AlCu₂InO₄ in P2/c, no. 13 was studied in DFT (r2SCAN), where its magnetic moment equals 0.00 μB/formula unit.